First-principles data

r2SCAN+rVV10 run on SrPb3 (space group Pm-3m) finished: net magnetic moment = 0.00 μB/formula unit
r2SCAN run on MgZrN2 (space group I41/amd) finished: total spin moment per formula unit = 0.00 μB